Y10NiSi5 (No. 42)
functional: r²SCAN
volume magnetization μ0M: 0.061 T
P(EF): 33 %

Rh4Pt5 (I4/mmm)
functional: r²SCAN
volume magnetization μ0M: 0.43 T
P(EF): 28 %

Cs3VF6 (P21/c)
functional: r2SCAN+U
volume magnetization μ0M: 0.11 T

CeHO (P4/nmm)
functional: r²SCAN
volume magnetization μ0M: 0.26 T
P(EF): 99 %

CeSCl (No. 61)
functional: r2SCAN+rVV10
volume magnetization μ0M: 0.15 T

PaHTeBr (R3m)
functional: r2SCAN+rVV10
volume magnetization μ0M: 0.12 T
P(EF): 100 %

Sr5Ir3O12 (No. 189)
functional: r²SCAN
volume magnetization μ0M: 0.070 T
P(EF): -40 %

BaLa3Ru (No. 38)
functional: r²SCAN
volume magnetization μ0M: 0.029 T
P(EF): 0.0 %

ordered Na1.5Li0.5US3 (No. 12)
functional: r²SCAN
volume magnetization μ0M: 0.17 T
P(EF): 100 %

Cs4Na3CeF12 (No. 229)
functional: r²SCAN
volume magnetization μ0M: 0.031 T
P(EF): -100 %

C10H6Br2Cl2CuI2N2 (No. 15)
functional: r2SCAN+rVV10
volume magnetization μ0M: 0.029 T

Na2U3Po6 (No. 12)
functional: r2SCAN+rVV10
volume magnetization μ0M: 0.23 T
P(EF): 100 %

KNpMoO6 (No. 163)
functional: r²SCAN
volume magnetization μ0M: 0.16 T
P(EF): 100 %

Mg5FeCl12 (No. 12)
functional: r2SCAN+U+rVV10
volume magnetization μ0M: 0.12 T

Ba4Ag (No. 43)
functional: r²SCAN
volume magnetization μ0M: 0.026 T

ScNbCoRu (No. 216)
functional: r²SCAN
volume magnetization μ0M: 0.21 T
P(EF): 79 %

Ca3Ni7Ag2 (R-3m)
functional: r²SCAN
volume magnetization μ0M: 0.12 T
P(EF): -31 %

RbNpVBr6 (No. 163)
functional: r2SCAN+U
volume magnetization μ0M: 0.24 T

Rb3MnNp2Te6 (No. 12)
functional: r2SCAN+rVV10
volume magnetization μ0M: 0.32 T
P(EF): 100 %

La23Mg4Rh7 (No. 186)
functional: r²SCAN
volume magnetization μ0M: 0.013 T
P(EF): -1 %

Cs2HgNp3S8 (R3m)
functional: r2SCAN+rVV10
volume magnetization μ0M: 0.18 T
P(EF): 100 %

Li4SnVO6 (No. 5)
functional: r2SCAN+U
volume magnetization μ0M: 0.10 T

C2H18CoN2O12S2 (No. 2)
functional: r2SCAN+U+rVV10
volume magnetization μ0M: 0.11 T

Cs2Pu3O6 (C2/m)
functional: r²SCAN
volume magnetization μ0M: 0.70 T
P(EF): 100 %